1. Mg$_3$ZnZr$_4$Bi$_4$ (I4mm, #107): DFT-PBEsol softest optical mode frequency at q = 0 (negative if unstable) 63.71 cm-1
2. Ni$_3$Sn (I4/mmm, #139), biaxially strained by -2% in the (110) plane: DFT-PBEsol electronic DOS in a window of about ±0.2 eV centered on the Fermi energy 0.633 states/eV per atom, mean carrier speed at the Fermi energy 4.090 10⁵ m/s, energy relative to the unstrained structure 8.720 meV atom⁻¹, average in-plane stress (σ$_{xx}$ + σ$_{yy}$)/2 (tensile > 0) -5.511 GPa
3. Nb$_6$InS$_8$ (P3, #143), neutral In-on-S antisite (InS) (site 4 of 4), periodic cell with 30 atoms: OFR2 electronic DOS in a window of about ±0.4 eV centered on the Fermi energy 0.379 states/eV per atom
4. ZrGeO3 (C2/c): DFT-r2SCAN atomic volume 14.2 Å³ per atom
5. ScSbS$_3$ (P2$_1$/m, #11), two-dimensional crystal, 1-layer: PET-OMat-S+D3(BJ) (machine-learned potential) energy of cleavage 0.32 J m-2
6. C$_5$H$_5$NICl (P$\bar{1}$, #2): r2SCAN+rVV10 hull distance 245 meV atom⁻¹, cohesive energy E$_c$ 4.55 eV atom⁻¹, theoretical density 2.24 g cm⁻³, ΔH$_f$ (incl. SOC) -0.104 eV atom⁻¹
7. AgBi$_2$S$_3$Cl (P2$_1$/m, #11): HSE06 + spin-orbit coupling 600 K intrinsic carrier concentration 1.3e+15 cm⁻³, 900 K intrinsic carrier concentration 1.2e+17 cm⁻³
8. NiRh2Pt6 (C2/m): DFT-r2SCAN average Bader volume per Ni atom 10.0 Å3, average Bader volume per Rh atom 13.5 Å3, average Bader volume per Pt atom 15.7 Å3